DFT results

ZnSn2Pb3Te6 in P4mm was studied in PET-MAD-S 1.6 (machine-learned potential), where its unit cell volume (Z = 1) equals 391.4 Å³. Within HSE06+D3, W4SbN71 in P1 is found to have a unit cell volume (Z = 1) of 1189 Å³. CsNiMnF6 in Imma was studied in DFT-r2SCAN, where its conventional cell volume (Z = 4) equals 551.2 Å³. Within mBEEF, Ca2TeF2 in Fmmm is found to have a cell volume V (20 atoms) of 403.3 Å³. BaB6 in Pm-3m was studied in DFT-r2SCAN, where its unit cell volume equals 77.71 Å³ and its number of formula units Z equals 1. ordered GaSi0.25Ge0.75P in Cm was studied in DFT-PBEsol, where its conventional cell volume (24 atoms) equals 498.8 Å³. Within GFN1-xTB (tight binding), hexagonal diamond Sn in P6_3/mmc is found to have a volume of the conventional unit cell of 138.1 Å³ and a number of atoms in the cell of 4. CuLaF6 in R-3m was studied in SevenNet-0 (machine-learned potential), where its volume of the unit cell (hexagonal axes, 24 atoms) equals 294.6 Å³. CsRb7O4 in P-43m was studied in MACE-MPA-0 (machine-learned potential), where its unit cell volume equals 325.4 Å³ and its number of atoms in the cell equals 12. In2AgAuCu in P3m1 was studied in PET-OMat-S (machine-learned potential), where its volume of the unit cell equals 101.0 Å³, its number of formula units Z equals 1 and its volume per atom equals 20.19 Å³. ZrSiGe2 in Pmm2 was studied in DFT-r2SCAN, where its unit cell volume (8 atoms) equals 206.1 Å³. Within DFT-PBEsol, CuCaSb in P4/nmm is found to have a cell volume V of 132.7 Å³ and a number of formula units Z of 2. Within WC, Al2Ni3ZnTi2 in P-4m2 is found to have a unit cell volume (Z = 1) of 102.3 Å³ and a volume per atom of 12.79 Å³. Within DFT-PBEsol, Nb2SiC in P6_3/mmc is found to have a cell volume V of 108.8 Å³ and a number of atoms in the cell of 8. Ra4S3O in C2/m was studied in DFT-PBEsol, where its unit cell volume (Z = 2) equals 490.9 Å³. Within DFT-r2SCAN, Ga8Fe2Ce in Pbam is found to have a cell volume of 721.2 Å³ and a number of formula units Z of 4.